Crystal, Functional, Remark, Electron barrier [eV], Hole barrier [eV]
NiAs(10-10) [P6_3/mmc]/GaSb(110) [F-43m], r2SCAN+rVV10 with HSE06 band edges, this method failed a lab check: a barrier's change between two metals on one substrate, 0.58, 0.03
Au(100) [Fm-3m]/PrOI(001) [P4/nmm], r2SCAN+rVV10 with HSE06 band edges, this method failed a lab check: a barrier's change between two metals on one substrate; 4f levels left out, 1.87, 2.45